First-principles data

At the r2SCAN meta-GGA level, Ca3Mg2 [P4/mbm] shows a mean Bader basin volume V_Bader of Ca of 21.1 Å³ and a mean Bader basin volume V_Bader of Mg of 55.7 Å³. According to r2SCAN meta-GGA, K3Cu2InF9 [C2/m] has a nearest-neighbour Cu–F distance of 2.00 Å, a nearest-neighbour In–F distance of 2.06 Å and a nearest-neighbour K–F distance of 2.72 Å.